Simulation summary

## Rb<sub>2</sub>MnSc<sub>2</sub>Te<sub>6</sub> [C2/m]
r2SCAN+rVV10 results
net magnetization: 0.28 Bohr magnetons per atom

## PbGaBrCl<sub>2</sub> [P2<sub>1</sub>/m]
r2SCAN+rVV10 results
mean Bader atomic volume of lead: 24.0 Å³
mean Bader atomic volume of gallium: 30.3 Å³
mean Bader atomic volume of bromine: 38.5 Å³
mean Bader atomic volume of chlorine: 30.5 Å³

## RuAl<sub>2</sub> [I4/mmm], p-type carriers
HSE06 + SOC results
Seebeck coefficient α for a doping density of 1e+18/cm³ at 300 K: 419 uV/K
Seebeck coefficient α for a doping density of 1e+19/cm³ at 300 K: 228 uV/K
Seebeck coefficient α for a doping density of 1e+20/cm³ at 300 K: 79 uV/K
Seebeck coefficient α for a doping density of 1e+21/cm³ at 300 K: 39 uV/K

## AuCu<sub>3</sub>/3C-SiC(110) Schottky junction
r2SCAN with HSE06 band edges results
remark: this method failed its lab check
electron injection barrier: 0.48 eV
hole injection barrier: 1.74 eV

## Zr4InGeN2 [P-6m2]
PET-OMat-S (machine-learned potential) results
K<sub>0</sub>: 135 GPa

## YPt<sub>4</sub>Ga [Cmcm]
r2SCAN results
Drude plasma energy ħΩ_p: 3.56 eV
v<sub>F</sub>,rms: 4.58 ×10⁵ m/s
ρλ: 20.1 ×10⁻¹⁶ Ω m²
smallest principal plasma frequency: 2.20 eV
maximum Drude plasma frequency: 4.80 eV
electrical resistivity times electron mean free path (ρ·λ) for transport along the best axis: 12.1 ×10⁻¹⁶ Ω m²

## Co<sub>4</sub>Si [I4/m]
r2SCAN + SOC results
spin-only saturation magnetization μ₀M_s: 1.38 T

## LaSi<sub>2</sub>NbO<sub>8</sub> [I-4]
r2SCAN results
lowest ω<sub>opt</sub>(Γ) (< 0 if imaginary): 95.70 cm^-1
lattice thermal conductivity at 300 K, averaged over x, y and z: 3.338 W/m-K
lattice contribution to the thermal conductivity normal to the c axis at 300 K: 4.007 W/m-K
c-axis component of the lattice thermal conductivity tensor at 300 K: 1.999 W/m-K
Tr(κ<sub>L</sub>)/3 at 300 K with zero isotopic mass variance: 3.341 W/m-K

## SrCaAu<sub>2</sub>Al<sub>2</sub> [P-3m1]
r2SCAN results
visible light transmittance of a 10 nm film: 41 %
hyperbolic bandwidth: 0.23 eV
average interband ε₂ between 800 and 2500 nm: 27

## WNi<sub>4</sub>Pt [F-43m]
r2SCAN results
electric field gradient V<sub>zz</sub> at W: 0.00 ×10²¹ V/m²
electric field gradient V<sub>zz</sub> at Ni: -2.84 ×10²¹ V/m²
EFG asymmetry parameter η at the Ni site: 0.00
modulus of the nickel nuclear quadrupole coupling e²Qq/h: 11.1 MHz
highest Ni NQR frequency: 5.56 MHz
electric field gradient V<sub>zz</sub> at Pt: 0.00 ×10²¹ V/m²

## SrSc<sub>4</sub>Te<sub>6</sub> [Cmcm]
r2SCAN+rVV10 results
avg. Bader charge (Sr): 1.47 e
avg. Bader charge (Sc): 1.61 e
avg. Bader charge (Te): -1.32 e

## NbHfSTe3 [P3m1]
LDA results
remark: doubtful: it includes the strain energy of another functional's geometry
formation energy per atom: -0.73 eV per atom

## La2ZnO2 [I4/mmm]
r2SCAN results
net magnetization: 0.00 Bohr magnetons per atom

## Sn2(SO4)3 [P-1]
r2SCAN results
Fröhlich coupling constant α for electrons: 9.04
Fröhlich coupling constant α for holes: 11.0
mean LO phonon frequency ω<sub>LO</sub>: 34 meV

## BiSc<sub>2</sub>WO<sub>8</sub> [Cmmm]
r2SCAN results
elastic constant C<sub>11</sub>: 400 GPa
elastic constant C<sub>12</sub>: 21.4 GPa
elastic constant C<sub>13</sub>: 137 GPa
elastic constant C<sub>22</sub>: 313 GPa
elastic constant C<sub>23</sub>: 113 GPa
elastic constant C<sub>33</sub>: 349 GPa

## Ti<sub>3</sub>VRh<sub>12</sub> [P4/mmm]
r2SCAN results
unscreened intraband plasma energy: 5.65 eV
lowest principal unscreened plasma frequency: 5.40 eV
lowest volume plasmon energy E<sub>p</sub>: 9.55 eV
α<sub>s</sub> (opaque sample): 31 %
visible light transmittance of a 10 nm film: 7 %
hyperbolic bandwidth: 0.00 eV

## KBaMnO<sub>4</sub> [Pnma], at 300 K
r2SCAN+U results
κ<sub>lat</sub>: 0.74 W/m-K
lattice thermal conductivity κ<sub>l</sub> in the absence of isotopic disorder: 0.75 W/m-K
lattice contribution to the thermal conductivity with 100 nm grains: 0.70 W/m-K
lattice thermal diffusivity: 0.37 mm²/s
ρc_v: 2.02 MJ/(m³ K)
heat-capacity-weighted anharmonic phonon linewidth as a percentage of frequency: 7.4

## Cu<sub>2</sub>HfTe<sub>2</sub>Se [C2/m], Er substitutional on Cu, site 4i at 0.05 0 0.16, in the growth that favours it most
r2SCAN with HSE06 band edges results
remark: further charges may be stable
formation energy with the Fermi level at midgap: 2.24 eV

## 3C-aluminum nitride
r2SCAN results
Fröhlich coupling constant α for electrons: 0.750
electron polaron stabilization energy: 86 meV
polaron mass for electrons: 0.43 m_e
Fröhlich coupling constant α for holes: 1.74
hole polaron binding energy: 202 meV
effective mass of the hole polaron: 2.3 m_e

## Ta2VMn [P4/mmm]
r2SCAN results
density of states at the Fermi energy: 0.69 per eV per atom

## Ba<sub>2</sub>PaP<sub>3</sub> [C2/m]
r2SCAN+rVV10 results
volume: 29.7 Å3/atom

## SrAgF4 [I4/mcm], at 300 K
r2SCAN results
phonon thermal conductivity along the a axis: 3.0 W/m-K
lattice thermal conductivity κ<sub>l</sub> in the b direction: 3.0 W/m-K
lattice thermal conductivity along the c axis: 3.9 W/m-K

## Fe<sub>6</sub>PtPdMn<sub>2</sub> [P4mm]
r2SCAN results
net magnetization: 2.52 Bohr magnetons per atom

## Ca<sub>2</sub>B<sub>8</sub>O<sub>13</sub>(OH)<sub>2</sub> [P-1]
r2SCAN results
mean Bader atomic volume of calcium: 12.1 Å³
mean Bader atomic volume of hydrogen: 2.1 Å³
mean Bader atomic volume of boron: 1.4 Å³
mean Bader atomic volume of oxygen: 14.7 Å³

## ZnInGaSe<sub>2</sub>S<sub>2</sub> [C2]
r2SCAN results
remark: signs depend on the cell's orientation
piezoelectric stress coefficient e<sub>34</sub>: 0.11 C/m2
piezoelectric stress coefficient e<sub>36</sub>: -0.08 C/m2

## InAs<sub>1−x</sub>P<sub>x</sub> (x = 0.0625)/InP heterojunction grown on In<sub>0.8125</sub>Al<sub>0.1875</sub>As(001)
HSE06 + SOC results
conduction band offset ΔE<sub>c</sub> (positive if lower in InAs<sub>0.9375</sub>P<sub>0.0625</sub>): 0.436 eV
valence band offset ΔE<sub>v</sub> (positive if lower in InP): 0.352 eV
calculated energy gap of InAs<sub>0.9375</sub>P<sub>0.0625</sub>: 0.370 eV
calculated energy gap of InP: 1.158 eV

## ordered ZnTe<sub>0.75</sub>Se<sub>0.25</sub> [P-43m]
r2SCAN+rVV10 and r2SCAN results
Fröhlich coupling constant α for holes: 0.568
hole polaron binding energy: 15 meV
effective mass of the hole polaron: 0.61 m_e
mean LO phonon frequency ω<sub>LO</sub>: 27 meV

## LiTh<sub>2</sub>Si<sub>2</sub> [P4/mbm]
r2SCAN results
N(E<sub>F</sub>) with SOC: 0.21 per eV per atom

## Sc<sub>4</sub>NiRu<sub>2</sub>Sn [R-3m]
r2SCAN results
shear elastic modulus: 44.5 GPa
elastic modulus (E): 119 GPa
ν: 0.34
calculated density: 6.61 g cm⁻³
bulk modulus −V(∂P/∂V): 122 GPa
A<sub>U</sub>: 0.62

## MnRhGa [P3m1], (01-12) surface
r2SCAN results
specific surface energy: 1.51 J m-2

## Hf<sub>3</sub>ZnN [Cmcm]
the Boltzmann equation for a metal (r2SCAN, scaled by Ziman's formula, with PBEsol's spin-orbit correction) results
r2SCAN Ziman electron-phonon resistivity at 77 K, SOC-corrected where applicable: 7.64 μΩ·cm

## RbVI6 [C2/m]
r2SCAN results
remark: doubtful: it relaxed to a cell whose proportions differ from the given one's by over 8%
volume: 42.6 Å3/atom